DFT results

r²SCAN+rVV10 gives tetragonal CuGa$_{2}$AsTe$_{2}$ (space group I$\bar{4}$m2, No. 119) an average atomic volume at 300 K of 25.58 Å³/atom, a density at 300 K of 5.77 g/cm³, a B$_{static}$ of 63 GPa, a bulk modulus of elasticity at 0 K of 62 GPa, a bulk modulus of elasticity at 300 K of 61 GPa and a Cp at 300 K of 143.4 J/(mol K).